DFT results

- LiBiSe3 (R-3c): MACE-MPA-0 (machine-learned potential) (remark: doubtful: it relaxed to a cell whose proportions differ from the given one's by over 8%) unit cell volume (hexagonal axes) 780.1 Å³, number of formula units Z 6
- HfNbV2N4 (P3m1): SevenNet-l3i5 (machine-learned potential) (remark: doubtful: it relaxed to a cell whose proportions differ from the given one's by over 8%) unit cell volume 80.87 Å³, number of atoms in the cell 8, volume per atom 10.11 Å³
- ThSbTe (P4/nmm): r2SCAN+rVV10 unit cell volume 178.9 Å³, number of formula units Z 2, volume per atom 29.82 Å³
- zircon lutetium orthovanadate: r2SCAN+D4 unit cell volume 303.8 Å³, number of formula units Z 4
- CaMg2AgIn4 (R-3m): r2SCAN meta-GGA unit cell volume (hexagonal axes, 24 atoms) 572.4 Å³
- Sr3Ga3Ge2NbO14 (No. 150): r2SCAN meta-GGA unit cell volume (23 atoms) 312.1 Å³, volume per atom 13.57 Å³
- double perovskite BiNdSr2O6: r2SCAN+rVV10 unit cell volume (20 atoms) 308.6 Å³
- ZnNa2S2 (No. 72): r2SCAN+rVV10 unit cell volume 407.4 Å³, number of atoms in the cell 20
- fcc niobium: DFT (PBEsol) unit cell volume (4 atoms) 72.46 Å³
- IrCu3Ag2Ni (No. 8): HSE06 hybrid DFT unit cell volume (14 atoms) 191.4 Å³, volume per atom 13.67 Å³
- CaC2 (calcium carbide) (No. 12): r2SCAN meta-GGA unit cell volume 582.5 Å³, number of formula units Z 12
- AuNi2Hf2 (No. 127): PET-OMat-S (machine-learned potential) unit cell volume 161.3 Å³, number of atoms in the cell 10
- Tc2TaPa (No. 225): r2SCAN meta-GGA unit cell volume (16 atoms) 286.7 Å³
- CoBr2 (P-3m1): r2SCAN+D4 unit cell volume (3 atoms) 73.92 Å³
- CeClF3 (No. 12): r2SCAN meta-GGA unit cell volume 353.4 Å³, number of atoms in the cell 20
- Rb2SF4Br2 (I4/mmm): r2SCAN meta-GGA unit cell volume 447.3 Å³, number of formula units Z 2
- Sn2CdBeSb3As (No. 8): DFT (PBEsol) unit cell volume 464.9 Å³, number of formula units Z 2
- Hf2GeN4 (No. 62): r2SCAN meta-GGA unit cell volume (28 atoms) 349.2 Å³, volume per atom 12.47 Å³
- CoIrRuNb (No. 47): MACE-MPA-0 (machine-learned potential) unit cell volume 56.49 Å³, number of formula units Z 1, volume per atom 14.12 Å³
- TaV4WC6 (P-6): r2SCAN meta-GGA unit cell volume 118.5 Å³, number of formula units Z 1
- Zn2AgTi (No. 225): PBEsol+SOC unit cell volume (Z = 4) 237.5 Å³
- AlGaSrS4 (No. 125): r2SCAN meta-GGA unit cell volume 333.2 Å³, number of formula units Z 2
- Al10Ni2Tb (No. 63): DFT (PBE) unit cell volume 827.8 Å³, number of formula units Z 4, volume per atom 15.92 Å³
- LiOH (P4/nmm): DFT-LDA unit cell volume 47.83 Å³, number of atoms in the cell 6, volume per atom 7.971 Å³
- Fe3Mn (No. 10): MACE-MPA-0 (machine-learned potential) unit cell volume 45.43 Å³, number of formula units Z 1
- CuZr2 (No. 140): PET-OMat-S (machine-learned potential) unit cell volume 229.4 Å³, number of atoms in the cell 12
- GaCd2AgTe4 (No. 121): r2SCAN meta-GGA unit cell volume 527.2 Å³, number of atoms in the cell 16
- ZnCo4Hf3 (No. 166): HSE06 hybrid DFT (remark: doubtful) unit cell volume (hexagonal axes) 373.6 Å³, number of formula units Z 3
- Na3LiBe2F8 (P-3m1): r2SCAN meta-GGA unit cell volume (14 atoms) 147.1 Å³, volume per atom 10.51 Å³
- Ge3TeSe2 (No. 164): r2SCAN+rVV10 unit cell volume (12 atoms) 302.9 Å³
- Rb4SSe (R-3m): PET-OMAD-S+D3(BJ) (machine-learned potential) unit cell volume (hexagonal axes) 674.1 Å³, number of formula units Z 3, volume per atom 37.45 Å³
- IrBe2 (Cmcm): r2SCAN meta-GGA unit cell volume (12 atoms) 120.6 Å³